DFT results

compound, space group, functional, result
In3AuSb4, "I-42m, no. 121", PET-OMAD-S (machine-learned potential), unit cell volume 528.8 Å³; number of atoms in the cell 16
TeI2, P42/mnm, r2SCAN+D3(BJ), unit cell volume 295.0 Å³; number of atoms in the cell 6
Na3IrB, "P1, no. 1", DFT-r2SCAN, unit cell volume 936.8 Å³; number of formula units Z 8; volume per atom 23.42 Å³
LaBiAl2O6, "R32, no. 155", DFT-PBEsol, unit cell volume (hexagonal axes) 325.3 Å³; number of atoms in the cell 30
Pd6Tl2B, "Fm-3m, no. 225", DFT-PBEsol, unit cell volume 549.4 Å³; number of atoms in the cell 36
Mg4ReN4, "P-43m, no. 215", PET-OMat-S (machine-learned potential), unit cell volume 114.8 Å³; number of formula units Z 1; volume per atom 12.76 Å³
Tl3NbSe4, "I-43m, no. 217", DFT (LDA), unit cell volume (16 atoms) 452.9 Å³
ordered Ta0.5Nb2.5Fe, "I4/mmm, no. 139", DFT-PBEsol, unit cell volume (16 atoms) 252.3 Å³
PtSe6Br2, "P-1, no. 2", optB88-vdW, unit cell volume (9 atoms) 245.9 Å³
Hf2CuNi, Amm2, DFT-PBEsol, unit cell volume 129.0 Å³; number of formula units Z 2
HfZr3O8, P-4m2, DFT-PBEsol, unit cell volume 132.5 Å³; number of atoms in the cell 12
chalcopyrite cadmium tin phosphide, "I-42d, no. 122", DFT (LDA), unit cell volume (Z = 4) 389.9 Å³
Y3Rh, "Pnma, no. 62", DFT-r2SCAN, unit cell volume (Z = 4) 436.3 Å³
Sr2Ag2SbP, P-6m2, r2SCAN+rVV10, unit cell volume (6 atoms) 153.5 Å³
hexagonal close-packed aluminum, -, EAM (force field), unit cell volume (2 atoms) 34.03 Å³
MnFe3, "P4/mmm, no. 123", DFT-PBEsol, unit cell volume 42.99 Å³; number of formula units Z 1
B4AsP3, "P6_3mc, no. 186", r2SCAN+rVV10, unit cell volume 193.4 Å³; number of atoms in the cell 16
BaCaRu2O6, P4/mmm, MACE-MPA-0 (machine-learned potential), unit cell volume 127.7 Å³; number of formula units Z 1
Ti2VSi2, P4/mbm, BEEF-vdW, unit cell volume (10 atoms) 145.3 Å³
MgHf2Ti, "P4/mmm, no. 123", DFT-r2SCAN, unit cell volume 84.16 Å³; number of formula units Z 1
Ba15MnO4F24, Cm, PBE0, unit cell volume 1847 Å³; number of formula units Z 2; volume per atom 20.99 Å³
BaTi2O5, C2, DFT-r2SCAN, unit cell volume 612.5 Å³; number of formula units Z 6
Cs2CdCrCl6, I4/mmm, r2SCAN+rVV10, unit cell volume 543.6 Å³; number of formula units Z 2
ordered Hf0.5Ti1.5CN, "I4/mmm, no. 139", mBEEF, unit cell volume 165.2 Å³; number of atoms in the cell 16
Ba2Pt4GeSb3, "P-4m2, no. 115", DFT-PBEsol, unit cell volume 228.2 Å³; number of formula units Z 1
Zn2AsBr, "R3m, no. 160", DFT (LDA), "unit cell volume (hexagonal axes, Z = 3) 285.7 Å³"
ordered Ge0.5Si0.5AsCl, "C2, no. 5", PBE+D3, unit cell volume 366.1 Å³; number of atoms in the cell 12
Pr2VSbO8, "I-4m2, no. 119", DFT-r2SCAN, unit cell volume (24 atoms) 373.9 Å³; volume per atom 15.58 Å³
Ca2CdPt4Ge3, "P-4m2, no. 115", DFT-r2SCAN, unit cell volume (Z = 1) 194.3 Å³; volume per atom 19.43 Å³
C5H11NO5, "Cc, no. 9", HSE06+D3, unit cell volume 709.6 Å³; number of formula units Z 4
RuNF2, "Pmma, no. 51", r2SCAN+rVV10, unit cell volume 115.2 Å³; number of atoms in the cell 8
2H-tin disulfide, -, rev-vdW-DF2, unit cell volume (3 atoms) 69.00 Å³